Co1 Fe1 Pd5 (space group R3m) / r²SCAN / cell volume V (hexagonal axes) 297.4 Å³ / number of atoms in the cell 21